First-principles data

With SevenNet-0 (machine-learned potential), we obtain for Ag5In (space group P-62m, No. 189) a C44 of 13.62 GPa, a Poisson's ratio (Voigt–Reuss–Hill average) of 0.415, a polycrystalline longitudinal sound velocity of 3.315 km s⁻¹, a S-wave velocity of the polycrystalline material of 1.260 km s⁻¹ and an elastic Debye temperature θD of 160.3 K.
Calculations on V5Ni (space group P63/mmc, No. 194) with MACE-MPA-0 (machine-learned potential) yield a C44 of 42.36 GPa, a Poisson's ratio (Voigt–Reuss–Hill average) of 0.360, a polycrystalline longitudinal sound velocity of 5.389 km s⁻¹, a S-wave velocity of the polycrystalline material of 2.522 km s⁻¹ and an elastic Debye temperature θD of 356.4 K.